Simulation summary

| Formula | Space group | Theory | Result |
|---|---|---|---|
| PtPbCl6 | R-3m | r²SCAN+rVV10 | unit cell volume (hexagonal axes, 24 atoms) 637.4 Å³ |
| SnCaTe2 | P4/mmm | r²SCAN+rVV10 | conventional cell volume (12 atoms) 384.2 Å³ |
| ScIr3B | P-6m2 | r²SCAN | volume of the unit cell (5 atoms) 70.70 Å³; volume per atom 14.14 Å³ |
| Al2ZnV | I-4m2 | HISS | cell volume (8 atoms) 112.7 Å³ |
| SiCN2 | Pmn21 | r²SCAN+D3(BJ) | unit cell volume (8 atoms) 70.91 Å³; volume per atom 8.863 Å³ |
| Nb3Co2Cu | P-3m1 | AM05 | cell volume (6 atoms) 84.33 Å³; volume per atom 14.05 Å³ |
| Co8Nb2TaTi | P3m1 | GGA-PBEsol | volume of the conventional unit cell 144.9 Å³; number of formula units Z 1; volume per atom 12.08 Å³ |
| Sc4Ni3Al5 | Pm | GGA-PBE | unit-cell volume (12 atoms) 202.4 Å³ |